Calculated properties

GdAuSi (P63/mmc) was studied in GGA-PBE, where its largest atomic moment equals 6.98 μB, its magnetisation equals 1.29 T, its size of the spin polarisation at Fermi level equals 54 % and its lead of parallel spins over the best other order equals 6 meV per magnetic atom. YCrBr (P-3m1) was studied in r2SCAN+rVV10, where its largest atomic moment equals 2.79 μB, its magnetisation equals 0.00 T, its size of the spin polarisation at Fermi level equals 0.0 % and its lead of parallel spins over the best other order equals -419 meV per magnetic atom. ordered ScIn0.75Ga0.25 (I4/mmm) was studied in GGA-PBE, where its largest atomic moment equals 0.27 μB, its magnetisation equals 0.00 T, its size of the spin polarisation at Fermi level equals 0.0 % and its lead of parallel spins over the best other order equals -6.1 meV per magnetic atom. Within r2SCAN+U, Sr2FeCrO6 (C2/m) is found to have a largest atomic moment of 3.95 μB, a magnetisation of 0.41 T and a size of the spin polarisation at Fermi level of 89 %.